Calculated properties

| Compound | Space group | System | Functional | Remark | Result |
|---|---|---|---|---|---|
| rhombohedral Cr3V4 | #166 | - | r²SCAN with spin–orbit coupling | - | magnetocrystalline anisotropy constant 0.19 MJ/m³; magnetocrystalline anisotropy (MCA) 0.026 meV per magnetic atom |
| cubic nickel(II) oxide | - | - | MS2 | in its own antiferromagnetic order | magnetic moment per atom 0.00 μB/atom |
| NaGeO(AsO4) | C2/c | at 600 K | r²SCAN | - | lattice thermal conductivity 3.1 W/(m·K); lattice thermal conductivity κ_l in the absence of isotopic disorder 3.1 W/(m·K); lattice thermal conductivity at a grain size of 100 nm 2.7 W/(m·K); lattice thermal diffusivity (D_lat) 0.91 mm²/s; isochoric volumetric heat capacity 3.39 MJ/(m³ K); mode-heat-capacity-weighted average anharmonic linewidth as a percentage of frequency 4.7 |
| monoclinic YSb3S6 | #11 | conduction-band electrons | r²SCAN with spin–orbit coupling | The undoped crystal's own electrons and holes change the coefficient by 10 μV/K or more up to 10¹⁸ per cm³ at 900 K, and the second set's often at heavier doping and lower temperature too. Those values hang on the gap, and on giving electrons and holes the same relaxation time. r2SCAN usually makes a gap too narrow. HSE06 gives these bands a gap of 1.49 eV | thermoelectric power (TEP) at 600 K with doping of 1e+18 per cubic centimetre -554 μV K⁻¹; thermoelectric power (TEP) at 600 K with doping of 1e+19 per cubic centimetre -356 μV K⁻¹; thermoelectric power (TEP) at 600 K with doping of 1e+20 per cubic centimetre -161 μV K⁻¹; thermoelectric power (TEP) at 600 K with doping of 1e+21 per cubic centimetre -36 μV K⁻¹ |
| (110)-oriented tetragonal ZrHfC2 surface | #123 | - | r²SCAN | on (110), O next to Hf, H to C and Hf | r2SCAN H2O* dissociation barrier 0.26 eV; TS energy for H2O bond scission calculated with the r2SCAN meta-GGA -0.43 eV |
| Nb2Mo5W | I4/mmm | - | PBEsol | - | density of states N(E) averaged over approximately E_F ± 0.4 eV 0.520 states/eV per atom; Hill-averaged shear modulus G_H 113.9 GPa; Hill-averaged Young's modulus 298.2 GPa; Γ-point frequency of the computational cell's topmost phonon branch 277.7 1/cm; formation energy referenced to the P4/mmm phases of NbW3 and NbMo3 -11.16 meV atom⁻¹; polycrystalline Poisson's ratio ν (Hill average) 0.309 |
| tetragonal Ca4SiP4 | #137 | - | r²SCAN | - | principal component of the electric field gradient at the phosphorus site 6.29 ×10²¹ V/m²; EFG asymmetry parameter η at the P site 0.52 |
| CsInNpBr6 | P312 | - | r²SCAN+rVV10 | - | electron effective mass m_n* (density of states) 19 m0; conduction-band effective DOS at 300 K 2.1e+21 per cm³; energy of the next same-spin conduction band above the lowest conduction band 0.02 eV; hole effective mass m_h* 9.8 m0; m_h* (DOS) 7.4 m0; valence-band effective DOS at 300 K 5e+20 per cm³ |
| rhombohedral PbMgF6 | #148 | - | PBEsol | - | ε_s 6.0 |
| (-111)-oriented triclinic C11H11NO5Zn surface | #2 | outermost layer 3 H, subsurface OH3, from the bulk band edges | HSE06 | - | conduction band minimum below the vacuum level 2.48 eV |
| Cu5Au6Zn | Immm | - | r²SCAN | - | interband imaginary permittivity ε″ at 0.5 eV 20; interband imaginary permittivity ε″ at 0.75 eV 12; interband imaginary permittivity ε″ at 1 eV 6.5; interband imaginary permittivity ε″ at 1.25 eV 3.1; interband imaginary permittivity ε″ at 1.5 eV 2.0; interband imaginary permittivity ε″ at 2 eV 4.7 |
| tetragonal NbTaCu6Te8 | #115 | - | r²SCAN+rVV10 | - | root mean square atomic displacement (Cu, ∥ c, 298 K) 0.115 Å; root-mean-square displacement of copper perpendicular to the c axis at 298 K 0.115 Å; root mean square atomic displacement (Ta, ∥ c, 298 K) 0.084 Å; root-mean-square displacement of tantalum perpendicular to the c axis at 298 K 0.084 Å; root mean square atomic displacement (Nb, ∥ c, 298 K) 0.083 Å; root-mean-square displacement of niobium perpendicular to the c axis at 298 K 0.083 Å |